DFT results

Within r2SCAN, TaVSi6C8 (space group Pm) (-1.5% uniaxial strain along [100]) is found to have a longest distance from Ta to its first shell of neighbours of 2.103 Å and a mean transverse strain of 0.273 %.